Computed values

With r2SCAN+rVV10, we obtain for Ru (0001) on a MgB7 (011) substrate a shortest nearest-neighbor distance across the interface of 2.06 Å and an interfacial dipole shift of 0.16 eV.

With r2SCAN+rVV10, we obtain for NbAu2 (10-10) on a PbBr2 (001) substrate a shortest nearest-neighbor distance across the interface of 2.61 Å and an interfacial dipole shift of 0.25 eV.

Calculations on CoSi (100) on a PbS (100) substrate with r2SCAN+rVV10 yield a shortest nearest-neighbor distance across the interface of 2.30 Å.

Calculations on CoCr2O4 (100) on a MgAl2O4 (100) substrate with r2SCAN+rVV10 yield a shortest nearest-neighbor distance across the interface of 1.89 Å.

With r2SCAN+rVV10, we obtain for YPd3 (110) on a trigonal SiO2 (01-11) substrate a shortest nearest-neighbor distance across the interface of 2.17 Å.

Calculations on trigonal SiO2 (10-10) on a CdP2 (010) substrate with r2SCAN+rVV10 yield a shortest nearest-neighbor distance across the interface of 2.03 Å and an interfacial dipole shift of 1.16 eV.

With r2SCAN+rVV10, we obtain for Cmmm Ta5B6(111) on Fm-3m PbS(100) a shortest nearest-neighbor distance across the interface of 1.94 Å.

Calculations on Rb2Se (111) on a Si (111) substrate, fit 2 with r2SCAN+rVV10 yield a shortest nearest-neighbor distance across the interface of 2.34 Å.

With r2SCAN+rVV10, we obtain for ErAs (100) on a Sb2Se3 (101) substrate, fit 3 a shortest nearest-neighbor distance across the interface of 2.89 Å and an interfacial dipole shift of -0.525 eV.

Calculations on Pm-3m TiRu(110) on Pnma YF3(010) with r2SCAN+rVV10 yield a shortest nearest-neighbor distance across the interface of 2.07 Å and an interfacial dipole shift of 0.82 eV.

Calculations on WN (10-10) on a Te (10-10) substrate, fit 2 with r2SCAN+rVV10 yield a shortest nearest-neighbor distance across the interface of 2.79 Å and an interfacial dipole shift of 0.677 eV.

Calculations on Fd-3m HfW2(111) on R-3 La4Ti3O12(0001) with r2SCAN+rVV10 yield a shortest nearest-neighbor distance across the interface of 2.07 Å and an interfacial dipole shift of 2.77 eV.